With GGA-PBE, we obtain for Pd2ZrGa (P63/mmc) a net moment of 0.00 μB/formula unit.